DFT results

With SCAN, we obtain for ZrAuIn2 [P4/mmm, No. 123] a cell volume V of 80.64 Å³ and a number of formula units Z of 1.